formula & symmetry & functional & remark & result \\
\hline
tetragonal Ca2CuO2Br2 & #139 & r²SCAN+rVV10 & - & E_hull 0.0 meV per atom; E_coh 4.66 eV atom⁻¹; crystallographic density D_x 4.38 g/cm3 \\
orthorhombic La3YSe6 & #58 & r²SCAN+rVV10 & - & E_hull 0.0 meV per atom; E_coh 5.65 eV atom⁻¹; crystallographic density D_x 5.92 g/cm3 \\
rhombohedral NaCeMnWO6 & #160 & r²SCAN+U & - & E_hull 98 meV per atom; crystallographic density D_x 6.40 g/cm3 \\
orthorhombic NaPbIn2Br5 & #36 & r²SCAN+rVV10 & - & E_hull 51 meV per atom; E_coh 2.92 eV atom⁻¹; crystallographic density D_x 4.90 g/cm3; DFT+SOC formation energy -0.998 eV atom⁻¹ \\
Li2SrSiTe4 & I-42m & r²SCAN+rVV10 & - & E_hull 0.0 meV per atom; E_coh 3.50 eV atom⁻¹; crystallographic density D_x 4.48 g/cm3; DFT+SOC formation energy -0.987 eV atom⁻¹ \\
monoclinic C16H12CdN2O8 & #13 & r²SCAN+rVV10 & - & E_hull 219 meV per atom; E_coh 5.18 eV atom⁻¹; crystallographic density D_x 1.92 g/cm3 \\
triclinic BP2H5 & #1 & r²SCAN+rVV10 & - & E_hull 79 meV per atom; E_coh 3.20 eV atom⁻¹; crystallographic density D_x 1.45 g/cm3 \\
monoclinic NaTl5Cl6 & #12 & r²SCAN+rVV10 & - & E_hull 39 meV per atom; E_coh 3.06 eV atom⁻¹; crystallographic density D_x 5.80 g/cm3; DFT+SOC formation energy -1.257 eV atom⁻¹ \\
delafossite CuInO2 & - & r2SCAN & - & E_hull 21 meV per atom; E_coh 4.32 eV atom⁻¹; crystallographic density D_x 6.39 g/cm3 \\
triclinic LiMn2(PO4)2·2H2O & #1 & r²SCAN+U & - & E_hull 19 meV per atom; crystallographic density D_x 3.01 g/cm3 \\
trigonal Cs4Ag6S5 & #157 & r²SCAN+rVV10 & - & E_hull 22 meV per atom; E_coh 3.17 eV atom⁻¹; crystallographic density D_x 4.57 g/cm3 \\
monoclinic Li3Eu2NbN4 & #15 & r2SCAN & - & E_hull 55 meV per atom; E_coh 4.50 eV atom⁻¹; crystallographic density D_x 5.71 g/cm3 \\
rhombohedral Na4Sc3TcO8 & #166 & r2SCAN & - & E_hull 56 meV per atom; E_coh 5.54 eV atom⁻¹; crystallographic density D_x 4.10 g/cm3 \\
trigonal Y2SnI2 & #164 & r²SCAN+rVV10 & - & E_hull 0.0 meV per atom; E_coh 4.33 eV atom⁻¹; crystallographic density D_x 5.19 g/cm3; DFT+SOC formation energy -1.311 eV atom⁻¹ \\
tetragonal RbLaGe(CN2)4 & #82 & r2SCAN & - & E_hull 32 meV per atom; E_coh 5.59 eV atom⁻¹; crystallographic density D_x 2.99 g/cm3 \\
triclinic AuSe2Br6 & #2 & r²SCAN+rVV10 & - & E_hull 42 meV per atom; E_coh 2.14 eV atom⁻¹; crystallographic density D_x 5.02 g/cm3; DFT+SOC formation energy -0.120 eV atom⁻¹ \\
orthorhombic BaLa2In2S7 & #55 & r2SCAN & - & E_hull 0.0 meV per atom; E_coh 4.78 eV atom⁻¹; crystallographic density D_x 4.83 g/cm3 \\
hexagonal KAmO2(CO3) & #194 & r2SCAN & - & E_hull 20 meV per atom; E_coh 5.29 eV atom⁻¹; crystallographic density D_x 5.57 g/cm3; DFT+SOC formation energy -2.208 eV atom⁻¹ \\
orthorhombic Sr4Fe4O11 & #65 & r²SCAN+U & - & E_hull 0.0 meV per atom; crystallographic density D_x 5.37 g/cm3 \\
monoclinic Nd(S2O7)(HSO4) & #14 & r2SCAN & 4f levels left out & E_hull 0.0 meV per atom; crystallographic density D_x 3.16 g/cm3 \\
Tl2MgGeCl6 & R-3 & r²SCAN+rVV10 & - & E_hull 46 meV per atom; E_coh 3.27 eV atom⁻¹; crystallographic density D_x 4.63 g/cm3; DFT+SOC formation energy -1.390 eV atom⁻¹ \\
C3H6S4 & P21/c & r²SCAN+rVV10 & - & E_hull 104 meV per atom; E_coh 3.85 eV atom⁻¹; crystallographic density D_x 1.81 g/cm3 \\
monoclinic AgSbBr4 & #15 & r²SCAN+rVV10 & - & E_hull 15 meV per atom; E_coh 2.55 eV atom⁻¹; crystallographic density D_x 5.04 g/cm3; DFT+SOC formation energy -0.564 eV atom⁻¹ \\
rhombohedral Tl2HfI6 & #148 & r²SCAN+rVV10 & - & E_hull 17 meV per atom; E_coh 3.15 eV atom⁻¹; crystallographic density D_x 6.23 g/cm3; DFT+SOC formation energy -0.865 eV atom⁻¹ \\